BaNiAtO6 (space group C2) | r2SCAN+U | vibrational entropy (50 K) 20.7 J/(mol K) | vibrational entropy (100 K) 60.3 J/(mol K) | vibrational entropy (200 K) 135.9 J/(mol K) | vibrational entropy (298 K) 198.9 J/(mol K) | vibrational entropy (600 K) 334.8 J/(mol K) | vibrational entropy (1000 K) 444.6 J/(mol K)
monoclinic Ba2P2Se6 (space group P2_1/c, No. 14) | r2SCAN+rVV10 | vibrational entropy (50 K) 66 J/(mol K) | vibrational entropy (100 K) 162 J/(mol K) | vibrational entropy (200 K) 294 J/(mol K) | vibrational entropy (298 K) 382 J/(mol K) | vibrational entropy (600 K) 549 J/(mol K) | vibrational entropy (1000 K) 674 J/(mol K)
cubic Sr6TaO8 (space group Fm-3m, No. 225) | r2SCAN | vibrational entropy (50 K) 40 J/(mol K) | vibrational entropy (100 K) 128 J/(mol K) | vibrational entropy (200 K) 290 J/(mol K) | vibrational entropy (298 K) 411 J/(mol K) | vibrational entropy (600 K) 654 J/(mol K) | vibrational entropy (1000 K) 840 J/(mol K)
monoclinic Sn5S6 (space group C2/m, No. 12) | r2SCAN+rVV10 | vibrational entropy (50 K) 66 J/(mol K) | vibrational entropy (100 K) 177 J/(mol K) | vibrational entropy (200 K) 338 J/(mol K) | vibrational entropy (298 K) 441 J/(mol K) | vibrational entropy (600 K) 629 J/(mol K) | vibrational entropy (1000 K) 769 J/(mol K)
monoclinic Sr2Cu(BO3)2 (space group P2_1/c, No. 14) | r2SCAN | vibrational entropy (50 K) 15 J/(mol K) | vibrational entropy (100 K) 56 J/(mol K) | vibrational entropy (200 K) 140 J/(mol K) | vibrational entropy (298 K) 208 J/(mol K) | vibrational entropy (600 K) 358 J/(mol K) | vibrational entropy (1000 K) 485 J/(mol K)
Cu2MgSnS4 (space group I-42m) | r2SCAN | vibrational entropy (50 K) 30.4 J/(mol K) | vibrational entropy (100 K) 84.8 J/(mol K) | vibrational entropy (200 K) 179.2 J/(mol K) | vibrational entropy (298 K) 248.0 J/(mol K) | vibrational entropy (600 K) 380.8 J/(mol K) | vibrational entropy (1000 K) 480.8 J/(mol K)
trigonal Mg2ZnP2 (space group P3m1, No. 156) | r2SCAN | vibrational entropy (50 K) 10.5 J/(mol K) | vibrational entropy (100 K) 40.5 J/(mol K) | vibrational entropy (200 K) 98.0 J/(mol K) | vibrational entropy (298 K) 141.0 J/(mol K) | vibrational entropy (600 K) 223.5 J/(mol K) | vibrational entropy (1000 K) 286.0 J/(mol K)
monoclinic Rb2Hg2PdBr8 (space group C2/m, No. 12) | r2SCAN+rVV10 | vibrational entropy (50 K) 168 J/(mol K) | vibrational entropy (100 K) 332 J/(mol K) | vibrational entropy (200 K) 533 J/(mol K) | vibrational entropy (298 K) 658 J/(mol K) | vibrational entropy (600 K) 881 J/(mol K) | vibrational entropy (1000 K) 1046 J/(mol K)
rhombohedral HgCdS2 (space group R3m, No. 160) | r2SCAN+rVV10 | vibrational entropy (50 K) 42.0 J/(mol K) | vibrational entropy (100 K) 77.2 J/(mol K) | vibrational entropy (200 K) 129.6 J/(mol K) | vibrational entropy (298 K) 165.6 J/(mol K) | vibrational entropy (600 K) 232.8 J/(mol K) | vibrational entropy (1000 K) 283.2 J/(mol K)
Hf5Si3 (space group P63/mcm) | r2SCAN | vibrational entropy (50 K) 24.0 J/(mol K) | vibrational entropy (100 K) 82.4 J/(mol K) | vibrational entropy (200 K) 180.8 J/(mol K) | vibrational entropy (298 K) 251.2 J/(mol K) | vibrational entropy (600 K) 384.0 J/(mol K) | vibrational entropy (1000 K) 484.8 J/(mol K)
trigonal LaCrTeO6 (space group P-31c, No. 163) | r2SCAN+U | vibrational entropy (50 K) 11.7 J/(mol K) | vibrational entropy (100 K) 42.3 J/(mol K) | vibrational entropy (200 K) 107.1 J/(mol K) | vibrational entropy (298 K) 165.6 J/(mol K) | vibrational entropy (600 K) 297.9 J/(mol K) | vibrational entropy (1000 K) 406.8 J/(mol K)
tetragonal Co5Al4Si (space group P4/mmm, No. 123) | r2SCAN | vibrational entropy (50 K) 5 J/(mol K) | vibrational entropy (100 K) 37 J/(mol K) | vibrational entropy (200 K) 130 J/(mol K) | vibrational entropy (298 K) 208 J/(mol K) | vibrational entropy (600 K) 369 J/(mol K) | vibrational entropy (1000 K) 493 J/(mol K)
cubic Ba2CrSbO6 (space group Fm-3m, No. 225) | r2SCAN+U | vibrational entropy (50 K) 11 J/(mol K) | vibrational entropy (100 K) 51 J/(mol K) | vibrational entropy (200 K) 140 J/(mol K) | vibrational entropy (298 K) 214 J/(mol K) | vibrational entropy (600 K) 369 J/(mol K) | vibrational entropy (1000 K) 492 J/(mol K)
4H-NbSe2 (space group P-6m2) | r2SCAN+rVV10 | vibrational entropy (50 K) 8.7 J/(mol K) | vibrational entropy (100 K) 31.2 J/(mol K) | vibrational entropy (200 K) 71.1 J/(mol K) | vibrational entropy (298 K) 98.4 J/(mol K) | vibrational entropy (600 K) 148.8 J/(mol K) | vibrational entropy (1000 K) 186.6 J/(mol K); vs experimental value: NbSe2 (P63/mmc): standard entropy 103.5 J/(mol K) (298.15 K)
rhombohedral Mg2P2Se6 (space group R-3, No. 148) | r2SCAN+rVV10 | vibrational entropy (50 K) 38 J/(mol K) | vibrational entropy (100 K) 112 J/(mol K) | vibrational entropy (200 K) 233 J/(mol K) | vibrational entropy (298 K) 318 J/(mol K) | vibrational entropy (600 K) 483 J/(mol K) | vibrational entropy (1000 K) 608 J/(mol K)
HTB-FeF3 (space group Cmcm) | r2SCAN+U | vibrational entropy (50 K) 6.4 J/(mol K) | vibrational entropy (100 K) 24.0 J/(mol K) | vibrational entropy (200 K) 61.6 J/(mol K) | vibrational entropy (298 K) 92.0 J/(mol K) | vibrational entropy (600 K) 154.8 J/(mol K) | vibrational entropy (1000 K) 204.4 J/(mol K); vs experimental value: FeF3 (R-3c): standard entropy 98.4 J/(mol K) (298 K)
triclinic Mg2V2O7 | r2SCAN | vibrational entropy (50 K) 10 J/(mol K) | vibrational entropy (100 K) 42 J/(mol K) | vibrational entropy (200 K) 122 J/(mol K) | vibrational entropy (298 K) 192 J/(mol K) | vibrational entropy (600 K) 350 J/(mol K) | vibrational entropy (1000 K) 482 J/(mol K); vs experimental value: standard entropy 200.4 J/(mol K) (triclinic, 298 K)
tetragonal AuI (space group P4_2/ncm, No. 138) | r2SCAN+rVV10 | vibrational entropy (50 K) 31.4 J/(mol K) | vibrational entropy (100 K) 58.2 J/(mol K) | vibrational entropy (200 K) 90.0 J/(mol K) | vibrational entropy (298 K) 109.4 J/(mol K) | vibrational entropy (600 K) 144.0 J/(mol K) | vibrational entropy (1000 K) 169.4 J/(mol K); vs experimental value: standard entropy 28.5 cal/(mol K) (298 K)
orthorhombic Ba3CaS4 (space group Cmmm, No. 65) | r2SCAN+rVV10 | vibrational entropy (50 K) 36.0 J/(mol K) | vibrational entropy (100 K) 108.8 J/(mol K) | vibrational entropy (200 K) 222.4 J/(mol K) | vibrational entropy (298 K) 296.0 J/(mol K) | vibrational entropy (600 K) 432.0 J/(mol K) | vibrational entropy (1000 K) 533.6 J/(mol K)
orthorhombic CaF2 (space group Pnma, No. 62) | r2SCAN | vibrational entropy (50 K) 3.3 J/(mol K) | vibrational entropy (100 K) 15.9 J/(mol K) | vibrational entropy (200 K) 46.2 J/(mol K) | vibrational entropy (298 K) 70.8 J/(mol K) | vibrational entropy (600 K) 119.4 J/(mol K) | vibrational entropy (1000 K) 156.6 J/(mol K); vs experimental value: CaF2 (fluorite, Fm-3m): standard entropy 68.87 J/(mol K) (298 K)
cubic Am2Ge2O7 (space group Fd-3m, No. 227) | r2SCAN | vibrational entropy (50 K) 16 J/(mol K) | vibrational entropy (100 K) 55 J/(mol K) | vibrational entropy (200 K) 141 J/(mol K) | vibrational entropy (298 K) 217 J/(mol K) | vibrational entropy (600 K) 383 J/(mol K) | vibrational entropy (1000 K) 517 J/(mol K)
monoclinic NiTaO4 (space group P2/c, No. 13) | r2SCAN+U | vibrational entropy (50 K) 6.0 J/(mol K) | vibrational entropy (100 K) 22.8 J/(mol K) | vibrational entropy (200 K) 66.0 J/(mol K) | vibrational entropy (298 K) 105.6 J/(mol K) | vibrational entropy (600 K) 194.4 J/(mol K) | vibrational entropy (1000 K) 267.0 J/(mol K)
orthorhombic ErMn2O5 (space group Pbam, No. 55) | r2SCAN+U | vibrational entropy (50 K) 6.4 J/(mol K) | vibrational entropy (100 K) 28.0 J/(mol K) | vibrational entropy (200 K) 82.4 J/(mol K) | vibrational entropy (298 K) 133.6 J/(mol K) | vibrational entropy (600 K) 251.2 J/(mol K) | vibrational entropy (1000 K) 347.2 J/(mol K)
monoclinic In3GaN4 (space group Cm, No. 8) | r2SCAN | vibrational entropy (50 K) 13.6 J/(mol K) | vibrational entropy (100 K) 48.0 J/(mol K) | vibrational entropy (200 K) 113.6 J/(mol K) | vibrational entropy (298 K) 168.0 J/(mol K) | vibrational entropy (600 K) 288.0 J/(mol K) | vibrational entropy (1000 K) 385.6 J/(mol K)